First-principles data

We ran r2SCAN+U+rVV10 on NiHfCl6 (nickel hafnium chloride) [P-31c, No. 163] (absolute temperature 300 K) and found that its upper cut-off frequency enclosing 50% of the integrated spectral thermal conductivity κ(ω) for 100 nm grains is 42 cm-1 and its upper cut-off frequency enclosing 90% of the integrated spectral thermal conductivity κ(ω) for 100 nm grains is 78 cm-1.
We ran r2SCAN on Co3Ge3PdSi [Cm, No. 8] and found that its lattice constant a is 11.66 Å, its unit cell dimension b is 3.585 Å, its unit cell dimension c is 5.438 Å, its volumetric mass density is 8.159 g/cm3, its average nearest-neighbour interatomic distance is 2.317 Å and its angle β between the conventional lattice vectors a and c is 108.6 deg.
We ran Boltzmann equation in r2SCAN on Mg4CdS5 (magnesium cadmium sulfide) [I-4m2, No. 119] and found that its r2SCAN BTE coherent share of κ_lat at 300 K is 1.13 %, its lattice thermal conductivity anisotropy ratio κ_max/κ_min at 300 K (BTE, r2SCAN) is 2.53, its lattice thermal conductivity along the least conductive direction at 300 K (r2SCAN) is 6.00 W/m·K, its r2SCAN BTE mode-averaged phonon linewidth normalized by frequency at 300 K is 0.91 % and its orientation-averaged phonon thermal conductivity at 300 K from r²SCAN Boltzmann transport calculations is 12.03 W/m·K.
When the (11-20) face of TaCrB4 (tantalum chromium boride) [P6/mmm, No. 191] (thickness t = 6.1 Å) is calculated with PBEsol+DMFT, the highest long-lived on-site d-electron moment in the paramagnetic (PM) phase is 0.358 μ_B, the max. d-shell μ_inst is 1.931 μ_B and the quasiparticle mass enhancement is 1.161.